monoclinic RuKCsO₄ [P2₁/m, No. 11] | r2SCAN | net magnetization 0.00 Bohr magnetons per atom
YAgTe2 [P-421m] | r2SCAN+rVV10 | net magnetization 0.00 Bohr magnetons per atom
Heusler GaMnCo₂ [Fm3̄m, No. 225], -2.4% uniaxial strain along [110], other dimensions held | MGGAC | net magnetization 1.08 Bohr magnetons per atom; vs lab value: unstrained GaMnCo2 (cubic Heusler, Fm-3m): saturation moment per atom = 1.01 μB
orthorhombic PtTiP [Pnma, No. 62] | r2SCAN | net magnetization 0.00 Bohr magnetons per atom
orthorhombic GaCr₅V₆ [Immm, No. 71] | r2SCAN | net magnetization 0.05 Bohr magnetons per atom
cubic La₃Sb₅O₁₂ [I4̄3m, No. 217] | r2SCAN | net magnetization 0.00 Bohr magnetons per atom
monoclinic VLi₄I₆F [Cm, No. 8] | r2SCAN+U+rVV10 | net magnetization 0.00 Bohr magnetons per atom
orthorhombic ZnPd₃Mn [Cmcm, No. 63] | r2SCAN | net magnetization 0.00 Bohr magnetons per atom
monoclinic MoWTiO₈ [P2₁, No. 4] | r2SCAN+rVV10 | net magnetization 0.00 Bohr magnetons per atom
cubic Pt₂HfCa [Fm3̄m, No. 225] | r2SCAN | net magnetization 0.00 Bohr magnetons per atom
trigonal Gd₂CN₂O₂ [P3̄m1, No. 164] | PBEsol | net magnetization 2.00 Bohr magnetons per atom
orthorhombic chromium trifluoride [Pnma, No. 62] | r2SCAN+U | net magnetization 0.00 Bohr magnetons per atom
tetragonal Cu₂Ti₃Sc [P4mm, No. 99] | r2SCAN | net magnetization 0.00 Bohr magnetons per atom
monoclinic WScO₄ [P2/c, No. 13] | r2SCAN+U | net magnetization 0.00 Bohr magnetons per atom
BaInOsO6 [P312] | r2SCAN | net magnetization 0.00 Bohr magnetons per atom
1T-MnSe2 [P-3m1] | vdW-DF-cx | net magnetization 0.99 Bohr magnetons per atom; vs lab value: MnSe2 (P-3m1): saturation moment per atom = 1.3 μB (monolayer, film, approximate, MBE-grown on GaSe-seeded GaAs)
Ba4PdZn [C2/c] | r2SCAN | net magnetization 0.00 Bohr magnetons per atom
orthorhombic UO₂Br [Cmcm, No. 63], +0.8% uniaxial strain along [100] | HSE06+D3(BJ) | net magnetization 0.25 Bohr magnetons per atom
tetragonal In₂AuAgS₄ [I4̄, No. 82] | r2SCAN | net magnetization 0.00 Bohr magnetons per atom
monoclinic RhNiCs₂S₄ [P2/c, No. 13], -2% uniaxial strain along [010] | HSE12 | net magnetization 0.12 Bohr magnetons per atom
tetragonal CoYbGeH [P4/nmm, No. 129] | r2SCAN | net magnetization 0.08 Bohr magnetons per atom
hexagonal Co₇Rh [P6̄m2, No. 187] | BEEF-vdW | net magnetization 1.54 Bohr magnetons per atom
tetragonal Al₃Re₄ [P4/nmm, No. 129] | r2SCAN | net magnetization 0.00 Bohr magnetons per atom
trigonal MnSeF [P3m1, No. 156], 2D slab, 4 layers | LDA+U | net magnetization 1.36 Bohr magnetons per atom
orthorhombic Ru₃ZrSc₂ [Cmmm, No. 65] | r2SCAN | net magnetization 0.00 Bohr magnetons per atom
tetragonal MnLi₂GeSe₄ [I4̄2m, No. 121] | PBEsol | net magnetization 0.62 Bohr magnetons per atom
trigonal Al₆PtPd₂ [P3̄m1, No. 164] | r2SCAN | net magnetization 0.00 Bohr magnetons per atom
tetragonal Ca₄As₂S [I4̄2d, No. 122] | r2SCAN+rVV10 | net magnetization 0.00 Bohr magnetons per atom
Ag3Mn2Br8 [C2/m] | r2SCAN+U+rVV10 | net magnetization 0.69 Bohr magnetons per atom
cubic PdFe₄Zr [F4̄3m, No. 216] | WC | net magnetization 1.41 Bohr magnetons per atom
TlBa7W8O32 [I-4] | B3LYP (remark: the magnetic order is undecided) | net magnetization 0.02 Bohr magnetons per atom
monoclinic Bi₂Ir₃Ta₃ [P2₁/m, No. 11] | r2SCAN+rVV10 | net magnetization 0.00 Bohr magnetons per atom